Computed values

r2SCAN meta-GGA gives tetragonal Co2WAl in P4/mmm (remark: without LO-TO splitting) a top zone-centre optical mode of 370 cm^-1.
PET-MAD-S 1.6 (machine-learned potential) predicts that orthorhombic Pb4SeS2Te in Pmmm (remark: without LO-TO splitting) has a top zone-centre optical mode of 194 cm^-1.
GGA-PBEsol predicts that ScPt2Hg in P4/mmm (remark: without LO-TO splitting) has a top zone-centre optical mode of 217 cm^-1.
GGA-PBEsol gives tetragonal Hf4ZrFe5 in P4/mmm (remark: without LO-TO splitting) a top zone-centre optical mode of 258 cm^-1.